Computed values

Ba5V3O12F (P63/m), F vacancy, in the growth that favours it most by r2SCAN with HSE06 band edges => formation energy with Fermi level in mid gap -1.15 eV
Ag2 Ge1 Hg1 S1 Se3 (Cm), Se vacancy, site 2a at 0.68 0 0.22, in the growth that favours it most by r2SCAN+rVV10 with HSE06 band edges (remark: further charges may be stable) => formation energy with Fermi level in mid gap 1.27 eV
double perovskite Sr2SmSbO6, Zr on the Sm site, in the growth that favours it most by r2SCAN with HSE06 band edges => formation energy with Fermi level in mid gap -0.13 eV
Al1 Pd2 Sb1 Ti2 (I-42d), As on the Sb site, in the growth that favours it most by r2SCAN with HSE06 band edges => formation energy with Fermi level in mid gap 1.40 eV
Cu1 Hf1 In1 S4 (Imma), F on the S site, site 8h at 0 0.01 0.25, in the growth that favours it most by r2SCAN with HSE06 band edges (remark: further charges may be stable) => formation energy with Fermi level in mid gap 0.27 eV
As4 Mg1 (P41212), Se on the As site, site 8b at 0.02 0.9 0.13, in the growth that favours it most by r2SCAN with HSE06 band edges => formation energy with Fermi level in mid gap 1.37 eV
Cd1 Ga4 P4 S1 (R3m), Si on the Ga site, site 3a at 0 0 0.4, in the growth that favours it most by r2SCAN with HSE06 band edges => formation energy with Fermi level in mid gap 0.09 eV
Rh2O3(II)-type gallium oxide, Zn on the Ga site, in the growth that favours it most by r2SCAN with HSE06 band edges => formation energy with Fermi level in mid gap 1.83 eV